First-principles data

Calculations on monoclinic ordered Ga0.25Al0.75P0.5As0.5 (C2) with BEEF-vdW yield an energy difference ΔE with respect to the Amm2 ordered configuration of -0.047 meV/atom.